DFT results

Q: What does DFT (r2SCAN) give for monoclinic InAu₂Mg₇ (C2/m)?
A: The total magnetic moment is 0.00 μB/formula unit.